r2SCAN run on Ir3 Si1 [I4/mcm] finished: temperature derivative of thermal pressure in the a direction at 300 K = 7.1 MPa/K, thermal pressure slope ∂P_th/∂T along b at 300 K = 7.1 MPa/K, c-axis thermal pressure coefficient at 300 K = 6.8 MPa/K